Compound & Space group & Functional & Result \\
\hline
TaRhZn & Cmmm & r2SCAN & volume of the conventional unit cell (48 atoms) 727.7 Å³ \\
CrTa₁₂ & R3̄m, rhombohedral & r2SCAN & conventional cell volume (hexagonal axes, 39 atoms) 705.1 Å³ \\
brannerite-type MgO₆V₂ & C2/m, monoclinic & r2SCAN & volume of the unit cell 202.3 Å³; number of formula units Z 2 \\
Co₄Fe₆NiPd & C2/m, monoclinic & PET-OMat-S (machine-learned potential) & unit cell volume 286.6 Å³; number of formula units Z 2 \\
Li₅SbTl₂ & I4/mmm, tetragonal & r2SCAN & unit cell volume (16 atoms) 308.3 Å³ \\
RhSnTa & F4̄3m, cubic & PET-OMat-S (machine-learned potential) & cell volume V (Z = 4) 237.3 Å³ \\
C₃Si₆Sn & Cm, monoclinic & GFN1-xTB (tight binding) & cell volume V (20 atoms) 286.0 Å³; volume per atom 14.30 Å³ \\
mullite-type Bi₂Fe₄O₉ & - & r2SCAN+U & unit cell volume (Z = 2) 410.4 Å³ \\
IOSm & P4/nmm, tetragonal & PBE & cell volume V 169.2 Å³; number of formula units Z 2 \\
BeCd₃S₄ & I4̄2m, tetragonal & PBEsol & cell volume 343.5 Å³; number of atoms in the cell 16; volume per atom 21.47 Å³ \\
CNSmTh & R3m, rhombohedral & r2SCAN & unit cell volume (hexagonal axes, 12 atoms) 215.0 Å³ \\
ZrWI7 & Cm & r2SCAN+rVV10 & unit cell volume (36 atoms) 1416 Å³ \\
Ti6Ga2O & Fm-3m & PBEsol & cell volume (Z = 4) 517.5 Å³ \\
ScInSi2O7 & C2 & PBEsol & conventional cell volume 259.5 Å³; number of atoms in the cell 22; volume per atom 11.80 Å³ \\
TiIrZn & Cmcm & r2SCAN & conventional cell volume 181.0 Å³; number of formula units Z 4; volume per atom 15.08 Å³ \\
AlInZr₂ & Pmmm, orthorhombic & HSE06 & unit-cell volume (4 atoms) 82.10 Å³ \\